Simulation summary

At the r2SCAN+rVV10 with HSE06 band edges level, Ge on Si's site in GeSiSe3 (C2/m) shows a zero-phonon transition energy for hole capture by the q = -2 defect of 0.80 eV and a classical barrier for nonradiative hole capture in charge state -2 of 0.09 eV.

At the r2SCAN meta-GGA level, Hf4AlAsN2 (#187) shows a real relative permittivity (n² − k²) at 633 nm of 3.3 and an optical dielectric constant (imaginary part, 633 nm) of 20.

According to r2SCAN+rVV10, InGaAsP (#160) has a DOS effective mass md* of the conduction band of 0.070 m_0, an effective DOS Nc (T = 300 K) of 4.7e+17 per cm³, an E_CB2 − E_CB1 of 1.22 eV, an effective mass of holes of 0.36 m_0, a density-of-states mass md* for holes of 0.90 m_0 and an effective density of states for holes at T = 300 K of 2.2e+19 per cm³.

At the DFT (PBEsol) level, ZrNbAl2Ga2 (#44) shows an aggregate compressional wave velocity VP of 6.256 km s⁻¹, a transverse acoustic velocity vT in polycrystalline form of 3.697 km s⁻¹ and an elastic-constant Debye temperature TD of 483.5 K.